Calculated properties

r2SCAN+rVV10 gives monoclinic ZnSbO2F [P2_1/m] a volume of the unit cell of 132.5 Å³, a number of atoms in the cell of 10 and a volume per atom of 13.25 Å³.
r²SCAN gives tetragonal Lu2OsPd [P4/mmm] a unit cell volume (Z = 1) of 76.12 Å³.
r²SCAN gives Ag2PtF6 [P-31m] a unit cell volume (Z = 1) of 132.5 Å³.
SevenNet-l3i5+D3(BJ) (machine-learned potential) predicts that rhombohedral InSnTe [R-3m] has a cell volume V (hexagonal axes, 18 atoms) of 633.9 Å³.
r²SCAN gives orthorhombic IrGaSn2 [Cmce] a cell volume V of 665.9 Å³ and a number of atoms in the cell of 32.
r²SCAN gives tetragonal CuHg2AlS4 [I-42m] a cell volume V of 350.2 Å³ and a number of atoms in the cell of 16.
HSE gives tetragonal TiIr a unit cell volume (2 atoms) of 29.51 Å³.
r²SCAN predicts that InNbTeO5(TeO3) [Pca21] has a unit cell volume (Z = 4) of 643.7 Å³.
GGA-PBEsol gives tetragonal Hf2PdIn [P4/mmm] a unit cell volume (Z = 1) of 76.40 Å³.
r²SCAN predicts that α-quartz SiO2 [P3221] has a conventional cell volume of 113.8 Å³ and a number of formula units Z of 3.
GGA-PBE predicts that tetragonal CaPbHfTiO6 [P-42_1m] has a cell volume V of 255.9 Å³, a number of formula units Z of 2 and a volume per atom of 12.79 Å³.
GGA-PBEsol predicts that tetragonal FePt2 [I4/mmm] has a volume of the conventional unit cell (Z = 2) of 83.75 Å³.
PBEsol+D3(BJ) gives Cs4TeHI [I4mm] a cell volume (14 atoms) of 586.8 Å³.
PET-OMat-S (machine-learned potential) predicts that hexagonal V3GeS4O [P-6m2] has a unit cell volume (Z = 1) of 169.8 Å³ and a volume per atom of 18.87 Å³.
r²SCAN gives trigonal Zr10Ga6C [P-31m] a unit cell volume (Z = 1) of 326.9 Å³ and a volume per atom of 19.23 Å³.
PET-OMat-S (machine-learned potential) predicts that Cd3ZnSe4 [R3m] has a unit cell volume (hexagonal axes) of 679.2 Å³ and a number of atoms in the cell of 24.